DFT results

AlBAs2 in R3m, -1% biaxial strain in the (0001) plane by LDA → theoretical smallest direct gap 0.833 eV
lanthanum platinum bismuthide (LaPtBi) in #186, (11-20) face, 4.7 Å thick film by GGA-PBEsol → theoretical smallest direct gap 0.175 eV
LiCd2ScTe4 in I-42m by HSE → theoretical smallest direct gap 2.646 eV
Ga2Al2PN3 in #25 by HSE → theoretical smallest direct gap 0.605 eV